{"formula": "hexagonal Sc2AsSe", "sg": "P6_3/mmc, hexagonal", "xc": "r²SCAN+rVV10", "volume of the conventional unit cell [Å³]": 163.3, "number of atoms in the cell": 8}
{"formula": "TaNb2WO6", "sg": "R3", "xc": "HSE12", "unit-cell volume (hexagonal axes, 30 atoms) [Å³]": 332.9}
{"formula": "RuRhNi3Al5", "sg": "P4mm", "xc": "MS1", "conventional cell volume (Z = 1) [Å³]": 123.7}
{"formula": "BaHf2S4", "sg": "P2/m", "xc": "r²SCAN+rVV10", "unit cell volume (7 atoms) [Å³]": 169.5}
{"formula": "3R-NbS2", "xc": "DFT-LDA", "cell volume V (hexagonal axes) [Å³]": 162.0, "number of formula units Z": 3}
{"formula": "rock salt NaBr", "sg": "Fm-3m, cubic", "xc": "PBE+D3", "volume of the unit cell [Å³]": 205.1, "number of atoms in the cell": 8, "volume per atom [Å³]": 25.64}
{"formula": "monoclinic SrPrCo3O7", "sg": "P2_1, monoclinic", "xc": "PBE+U", "cell volume V (Z = 2) [Å³]": 346.1, "volume per atom [Å³]": 14.42}
{"formula": "triclinic Zn3Al(Br3)(OH)8", "sg": "P-1, triclinic", "xc": "r²SCAN+rVV10", "cell volume (23 atoms) [Å³]": 272.6}